Computed values

lithium beryllium silicate in #121 by DFT (r2SCAN) => density 2.78 g/cm³, energy above competing phases 83 meV/atom, cohesive energy 5.62 eV/atom; vs lab value: Li2BeSiO4 (liberite, Pc): density = 2.69 g/cm³
tetragonal cobalt monoselenide in #129 by DFT (r2SCAN) => density 5.75 g/cm³, energy above competing phases 86 meV/atom, cohesive energy 3.84 eV/atom, states at Fermi level 0.47 per eV per atom; vs lab value: CoSe (P63/mmc): cohesive energy = 721 kJ/mol, or 3.74 eV per atom (heats of formation); CoSe (freboldite, P63/mmc): density = 7.56 g/cm³ (X-ray density)
CuNaPb4Te5 in #82 by DFT (r2SCAN) => density 7.25 g/cm³, energy above competing phases 28 meV/atom, cohesive energy 3.02 eV/atom
AlCrO3 in #148 by DFT (r2SCAN) => density 4.64 g/cm³, energy above competing phases 16 meV/atom, cohesive energy 5.98 eV/atom
MnPd2F6 in P21 by r2SCAN+U => density 5.16 g/cm³, energy above competing phases 43 meV/atom
Cs2CdH4 in I4/mmm by r2SCAN+rVV10 => density 4.60 g/cm³, energy above competing phases 79 meV/atom, cohesive energy 1.95 eV/atom
BaGa2Se4 in Cccm by DFT (r2SCAN) => density 4.78 g/cm³, energy above competing phases -37 meV/atom, cohesive energy 3.83 eV/atom; vs lab value: density = 4.78 g/cm³ (SrAl2Se4 type, directly measured density)
NdScSe3 in Pnma by DFT-PBE => density 5.55 g/cm³, energy above competing phases 0 meV/atom
HgNa2O4Ti in #38 by r2SCAN+rVV10 => density 5.14 g/cm³, cohesive energy 4.41 eV/atom
Zn2FeO3 in Cmc21 by r2SCAN+U => density 5.40 g/cm³, energy above competing phases 34 meV/atom
CoPt4Se12Sn in #12 by DFT (r2SCAN) => density 7.80 g/cm³, energy above competing phases 20 meV/atom, cohesive energy 3.81 eV/atom, states at Fermi level 0.23 per eV per atom
B2BeMn2 in #127 by DFT (r2SCAN) => density 6.10 g/cm³, energy above competing phases -14 meV/atom, cohesive energy 4.93 eV/atom, states at Fermi level 0.04 per eV per atom